First-principles data

Fe<sub>3</sub>Co<sub>4</sub>Ge<sub>2</sub> (P-3m1) by r2SCAN, with independent particles → 193 nm k value of the film 1.89, Re(ñ) of the film at 193 nm 2.04
DyAlO<sub>3</sub> (Pnma) by r2SCAN with the gap of HSE06, with independent particles → 193 nm k value of the film 0.00, Re(ñ) of the film at 193 nm 2.20
Sc<sub>4</sub>Ga<sub>4</sub>Ti<sub>7</sub>GeNb<sub>4</sub>Sb<sub>4</sub>O<sub>48</sub> (Cm) by r2SCAN with the gap of HSE06, with independent particles → 193 nm k value of the film 1.18, Re(ñ) of the film at 193 nm 2.19